DFT (r2SCAN) gives the (101) surface of Mg3HfRh4 (P4/mmm) (ending in half a plane of Rh over MgHf) an E_vac − EF of 3.96 eV.

DFT (r2SCAN) predicts that Na5Y4Si4O16F (I-4, #82) (at T = 300 K) has a 100 × F_cubic/F_harmonic at classical thermal displacements of 14 and a percentage of lattice thermal conductivity from wave-like tunnelling of 38.